formula; space group; case; method; remark; formation energy [eV/atom]
Ag2Al2S2TeSe; P1; P1 configuration, 50% heteroatomic pairs; DFT-PBEsol; -; -0.43
YTi4N5; C2/m; -; DFT-r2SCAN; -; -1.85
Bi2OS2; Ibam; -; DFT-PBEsol; -; -0.66
TiIr2RhAl4; R-3m; -; DFT-r2SCAN; not the ground state; -0.91
Ti3SnC; Pm-3m; -; SevenNet-l3i5 (machine-learned potential); -; -0.72
Sr2MnS3; Pnma; -; r²SCAN+rVV10; -; -2.02
GeSb2S2Te2; Pmm2; -; TM; doubtful: it includes the strain energy of another functional's geometry; -0.07
Rh5CuAl6; Cmmm; -; optB86b-vdW; doubtful: it includes the strain energy of another functional's geometry; -0.91
MgZrFe4; F-43m; -; DFT-r2SCAN; -; -0.04
Pt10CdIn; Cmmm; superlattice with 2/2 periodicity; SevenNet-0 (machine-learned potential); -; -0.14
3R-AgRhO2; -; -; DFT-PBEsol; -; -0.58
BaAg3Si; P4/nmm; -; DFT-r2SCAN; -; -0.23
Sc2CoNi3; R-3m; -; DFT-r2SCAN; -; -0.39
Rb2Ga2Sb2O7; P-3m1; -; DFT-r2SCAN; -; -1.85
ZnFe2(AsO4)2(OH)2; P21/c; -; r²SCAN+U; -; -1.52
Y11Ru4In9; Cmmm; -; DFT-r2SCAN; -; -0.58
In3PAs2; Imm2; -; DFT-r2SCAN; -; -0.38
AuRhF6; R-3; -; DFT-r2SCAN; -; -1.43
Zr3Zn5; Cmmm; -; DFT-r2SCAN; -; -0.26
Ga3Sn5; Cmmm; -; DFT-r2SCAN; -; 0.23
NaCu2VTe4; P-42m; -; vdW-DF3-opt1; doubtful: it includes the strain energy of another functional's geometry; -0.23
CaY2SnO6; R3; -; DFT-r2SCAN; -; -3.13
Ag3Au3Zn4; C2/m; -; DFT-HSE06; -; -0.17
TlCrO3; Pnma; -; r²SCAN+U; -; -1.61
CsCeZnS3; Cmcm; -; r²SCAN+rVV10; -; -1.75
Rb2EuP4O12; I-4; -; DFT-r2SCAN; -; -2.58
Sr2CaPuO6; P21/c; -; r²SCAN+U; -; -3.13
BaNiCuSi; P63mc; -; DFT-r2SCAN; -; -0.37
Mg2Pt9Cu; P4/mmm; -; DFT-r2SCAN; -; -0.47
Ru3Rh; Pmm2; -; DFT-r2SCAN; -; 0.01
YHf2N3; P-3m1; -; vdW-DF2; -; -1.77
CaBiGaO4; Cmcm; -; DFT-r2SCAN; -; -2.08